DFT results

DFT (PBEsol) gives Al8CoPtRh4Ru2 (I4mm, no. 107) a total spin moment of 0.39 μB per formula unit.
DFT (r2SCAN) predicts that lanthanum nickel ruthenium phosphide (LaNiRuP2) (I-4m2, no. 119) has a total spin moment of 0.56 μB per formula unit.
DFT (PBEsol) gives Ti4Fe3Zn5 (P-6m2) a total spin moment of 2.30 μB per formula unit.
DFT (r2SCAN) gives scandium germanide (ScGe) (Cmcm, no. 63) a total spin moment of 0.00 μB per formula unit.